In4PAs2Sb [P-4m2] was studied in PBEsol, where its conventional cell volume equals 231.9 Å³, its number of formula units Z equals 1 and its volume per atom equals 28.99 Å³.
Within PET-OMat-S (machine-learned potential), CsCuCl₂Br [#63] is found to have a conventional cell volume (20 atoms) of 618.1 Å³.
Pt₂CuAl [#119] was studied in PBE, where its conventional cell volume equals 115.4 Å³ and its number of atoms in the cell equals 8.
RbBiCl2F2 [Cmcm] was studied in r2SCAN+rVV10, where its conventional cell volume equals 545.0 Å³ and its number of atoms in the cell equals 24.